Simulation summary

## Ga2 S5 Sr2 [Pbca], 300 K
r2SCAN meta-GGA results
lattice thermal conductivity along the a axis within a single 100 nm grain: 1.1 W/(m K)
intragranular κ_lat along the b axis (grain size 100 nm): 0.96 W/(m K)
lattice thermal conductivity along the c axis within a single 100 nm grain: 1.2 W/(m K)

## Mg1 Pt1 Te1 [F-43m]
LAK results
electronic DOS in a window of about ±0.4 eV centered on the Fermi energy: 0.139 states/eV per atom

## Sb3 Se4 [R-3m]
r2SCAN+D3(BJ) results
enthalpy of formation: -0.18 eV/atom

## ordered Cu2PbSe0.5S0.5Te2 [Cm]
r2SCAN meta-GGA results
mean atomic volume: 27.4 Å³/atom

## calcite-type magnesium carbonate, lithium at an interstitial site (Li(i))
r2SCAN with HSE06 band edges results
remark: further charges may be stable
(+/0) thermodynamic transition level above the valence band edge: 4.98 eV
(+/0) thermodynamic transition level below the conduction band edge: 2.19 eV

## Cu4 La1 Pd8 [I4/mmm]
r2SCAN meta-GGA results
Cu 3d electron count per atom (filled states): 9.8
Cu 3d-band center vs. E_F (occupied states): -2.35 eV

## Ca2PtSnO6 [P21/c], Sb on Sn's site, in the growth that favours it most
r2SCAN with HSE06 band edges results
formation energy (charge +1, Fermi level at VBM): -1.17 eV
formation energy (charge -1, Fermi level at VBM): 3.64 eV

## Ag2 Ba1 La1 [P4/mmm]
r2SCAN meta-GGA results
mean atomic volume: 30.9 Å³/atom

## amorphous Ti90Ta10 oxide
r2SCAN+rVV10 results
remark: a learned potential made the glass
density (d): 4.412 g cm⁻³
elastic modulus: 112.141 GPa
average cation coordination: 5.638
mean bond length ⟨d⟩: 1.943 Å
per-atom formation energy: -3.254 eV/atom

## Ba3Bi2Sb4 [C2/m]
r2SCAN+rVV10 results
average Bader volume of Ba: 30.4 Å³
average Bader volume of Bi: 41.3 Å³
average Bader volume of Sb: 40.1 Å³

## Fe1 Ni2 [C2/m], (001) facet, outermost layer Fe, subsurface Ni and, on the other side, outermost layer Ni, subsurface Fe
r2SCAN meta-GGA results
average surface formation energy: 2.66 J m-2
average isotropic surface stress (positive = tensile): 2.1 N/m

## Sr2MnSbO6 [I4/m]
r2SCAN+U results
remark: without LO-TO splitting
ω_max(Γ): 756 1/cm

## CaYCuSe3 [P21/m]
r2SCAN meta-GGA results
E above hull: 6 meV/atom
crystal binding energy relative to isolated atoms: 4.68 eV/atom
theoretical density: 4.95 g cm⁻³

## Ni1 O6 Os1 Ra1 [P312]
r2SCAN+U shifted to the HSE06 gap results
theoretical energy difference ΔE (absorption onset minus band gap): 0.02 eV
optical absorption edge at 10 μm⁻¹ (direct transitions only): 2.40 eV
optical absorption coefficient for vertical transitions at a wavelength of 589 nm: 9.5 per μm
limiting efficiency of a 0.5-micrometre-thick solar cell based on the direct absorption spectrum: 32.7 %

## LiNpCu2P2 [P-3m1]
r2SCAN meta-GGA results
P 3p-band center vs. E_F (occupied states): -4.14 eV

## Co2 Ni3 Sc1 Sn5 Zr4 [C2], (20-1) facet
r2SCAN meta-GGA results
workfunction: 3.94 eV